Calculations on Ba2Bi2O5 (P21/c, monoclinic) with r2SCAN+rVV10 yield a volume of the unit cell of 330.3 Å³ and a number of atoms in the cell of 18. With PET-OMAD-S (machine-learned potential), we obtain for Li8HfO6 (R-3, rhombohedral) a volume of the unit cell (hexagonal axes, 45 atoms) of 393.0 Å³. With SevenNet-0 (machine-learned potential), we obtain for TaOSe (Cmmm, orthorhombic) a volume of the unit cell (Z = 4) of 198.5 Å³ and a volume per atom of 16.54 Å³. With PET-OMAD-S (machine-learned potential), we obtain for ordered MgS0.5Te0.5 (R3m, rhombohedral) a volume of the unit cell (hexagonal axes) of 330.3 Å³, a number of atoms in the cell of 12 and a volume per atom of 27.52 Å³. With PBE, we obtain for BaSrHfSnO6 (I-4, tetragonal) a volume of the unit cell of 285.0 Å³ and a number of formula units Z of 2. Calculations on Li2Ga2Se3Te (P3m1, trigonal) with PBE+D3(BJ) yield a volume of the unit cell of 184.0 Å³, a number of formula units Z of 1 and a volume per atom of 23.00 Å³. With PBEsol, we obtain for LaZn3C2 (P6/mmm) a volume of the unit cell (Z = 1) of 80.03 Å³. With r2SCAN+rVV10, we obtain for V2Mo3S10 (Cmcm, orthorhombic) a volume of the unit cell (Z = 4) of 1066 Å³. Calculations on Ti8Ru5Ir (P1, triclinic) with PBEsol yield a volume of the unit cell (Z = 1) of 201.3 Å³. Calculations on NbPtGe (P63mc, hexagonal) with PET-OMAD-S (machine-learned potential) yield a volume of the unit cell of 96.30 Å³ and a number of formula units Z of 2. Calculations on full-Heusler Co2FeSi with PBEsol yield a volume of the unit cell (16 atoms) of 171.1 Å³. Calculations on Hf4AuSiC2 (P-6m2, hexagonal) with r2SCAN+SOC yield a volume of the unit cell (8 atoms) of 127.0 Å³. Calculations on Zr3Ti2C4N (Imm2, orthorhombic) with PBEsol yield a volume of the unit cell of 230.1 Å³ and a number of atoms in the cell of 20. With LDA, we obtain for KCaClBr2 (Cmcm, orthorhombic) a volume of the unit cell (20 atoms) of 556.5 Å³. With SevenNet-0 (machine-learned potential), we obtain for SnSi2O6 (C2) a volume of the unit cell of 270.1 Å³, a number of formula units Z of 2 and a volume per atom of 15.00 Å³. Calculations on γ-MoC with PET-OMAD-S (machine-learned potential) yield a volume of the unit cell of 20.33 Å³ and a number of formula units Z of 1. With PBEsol, we obtain for AlY2LuO6 (P3m1, trigonal) a volume of the unit cell of 120.5 Å³, a number of formula units Z of 1 and a volume per atom of 12.05 Å³. With PET-MAD-S 1.6 (machine-learned potential), we obtain for Pt4Sn (I4/m) a volume of the unit cell (Z = 2) of 161.7 Å³ and a volume per atom of 16.17 Å³. Calculations on PbS (R3m) with WC yield a volume of the unit cell (hexagonal axes, 18 atoms) of 559.5 Å³. With PBE, we obtain for Ta2ZnPb (Pmmm) a volume of the unit cell (4 atoms) of 76.36 Å³. With HSE06, we obtain for Pb2LaF7 (Imm2, orthorhombic) a volume of the unit cell of 309.6 Å³ and a number of atoms in the cell of 20. With r2SCAN+rVV10, we obtain for Ca3TeSe2 (Immm) a volume of the unit cell of 334.1 Å³, a number of formula units Z of 2 and a volume per atom of 27.84 Å³. With PET-OMAD-S (machine-learned potential), we obtain for Sr3Ca3Ag4Zn2 (C2/m, monoclinic) a volume of the unit cell of 626.1 Å³ and a number of formula units Z of 2. Calculations on W4NiGaC2 (P-6m2) with MS1 yield a volume of the unit cell of 102.2 Å³ and a number of atoms in the cell of 8. Calculations on Ti2AlC MAX phase (P63/mmc) with PBEsol yield a volume of the unit cell (8 atoms) of 109.0 Å³. Calculations on FrIn3I8 (P-3m1, trigonal) with r2SCAN+rVV10 yield a volume of the unit cell (12 atoms) of 689.0 Å³. With rev-vdW-DF2, we obtain for Cs3Li2GeAsP2 (C222, orthorhombic) a volume of the unit cell (Z = 4) of 993.2 Å³. With PET-OMat-S (machine-learned potential), we obtain for Co2NiPtB2 (Fmm2, orthorhombic) a volume of the unit cell (24 atoms) of 232.3 Å³. With PBE, we obtain for ordered Al0.4In0.2Ga0.4P0.6As0.4 (Cm, monoclinic) a volume of the unit cell of 458.5 Å³ and a number of atoms in the cell of 20. Calculations on Ag2AuInBr6 (R3, rhombohedral) with r2SCAN+rVV10 yield a volume of the unit cell (hexagonal axes, 30 atoms) of 812.7 Å³. With r2SCAN, we obtain for diamond cubic Si a volume of the unit cell (8 atoms) of 161.3 Å³. Calculations on W5TiN6 (P3m1) with HSE06 yield a volume of the unit cell of 139.2 Å³ and a number of formula units Z of 1.